Calculations on ScRu2Sn (space group Fm-3m) with r2SCAN meta-GGA yield a volume of the unit cell (Z = 4) of 259.8 Å³.
With r2SCAN meta-GGA, we obtain for CoH8Li5 (space group Cmmm, #65) a cell volume of 232.4 Å³, a number of atoms in the cell of 28 and a volume per atom of 8.300 Å³.